At the rVV10 level, C₂H₆Ca [P2₁/c, No. 14] shows an electron effective mass m* of 0.81 m0. At the GGA-PBEsol level, InCs₂H₅ [P4/mmm, No. 123] shows an electron effective mass m* of 0.39 m0. According to r²SCAN+U+rVV10, SnMn₃Cl₈ [R3̄m, No. 166] has an electron effective mass m* of 3.50 m0. At the r²SCAN level, Bi3SbV4O16 [P2] (-1.6% biaxial strain in the (100) plane) shows an electron effective mass m* of 1.52 m0. At the r²SCAN level, AlPtTcTi [F4̄3m, No. 216] shows an electron effective mass m* of 0.45 m0. At the r²SCAN level, Bi₆O₇Cl₃F [Pnma, No. 62] shows an electron effective mass m* of 0.84 m0. At the TASK level, H2CdF4 [C2/m] (at 7.5 GPa) shows an electron effective mass m* of 0.56 m0. At the AM05 level, ordered GaP₀.₈As₀.₂ [R3m, No. 160] (remark: doubtful) shows an electron effective mass m* of 0.19 m0. According to r²SCAN+rVV10, VKPS₅ [C2/m, No. 12] has an electron effective mass m* of 4.90 m0. According to r²SCAN, ordered Cd₀.₄Mg₀.₆Te [I4̄m2, No. 119] has an electron effective mass m* of 0.16 m0. At the HSE level, BiAg₂SbO₄ [C2, No. 5] (using the K₂BiSbO₄ cell parameters) shows an electron effective mass m* of 0.68 m0. At the rSCAN level, ordered Cd₀.₂₅Zn₀.₅Hg₀.₂₅S₀.₂₅Te₀.₇₅ [Amm2, No. 38] shows an electron effective mass m* of 0.09 m0. According to r²SCAN, Ag₄GeO₅ [I4, No. 79] has an electron effective mass m* of 0.41 m0. At the GGA-PBEsol level, In3Sc2N5 [C2/m] (+2% uniaxial strain along [001]) shows an electron effective mass m* of 0.18 m0. According to r²SCAN, ErPS4 [I41/acd] has an electron effective mass m* of 1.60 m0. At the r²SCAN+rVV10 level, C₁₈H₁₇N₃ [P1̄, No. 2] shows an electron effective mass m* of 5.40 m0. According to r²SCAN, CmS2 [P21/c] has an electron effective mass m* of 0.47 m0. At the GGA-PBEsol level, Ir4Sb4TeS3 [R3] shows an electron effective mass m* of 0.67 m0. According to r²SCAN+rVV10, In₂MgSe₂S₂ [R3̄m, No. 166] has an electron effective mass m* of 0.18 m0. According to r²SCAN+U+rVV10, Mn₃Na₂I₂Cl₆ [R3̄m, No. 166] has an electron effective mass m* of 2.30 m0. At the r²SCAN level, SrGaAlS4 [P4/nbm] shows an electron effective mass m* of 0.40 m0. According to mTASK, C20H24N4O10 [P-1] (at 1.5 GPa) (remark: doubtful) has an electron effective mass m* of 6.97 m0. At the r²SCAN+U+rVV10 level, RhCrCl₆ [C2, No. 5] shows an electron effective mass m* of 3.90 m0. At the optB88-vdW level, ordered BaSe₀.₇₅Te₀.₂₅ [Pmmm, No. 47] (remark: doubtful) shows an electron effective mass m* of 0.40 m0.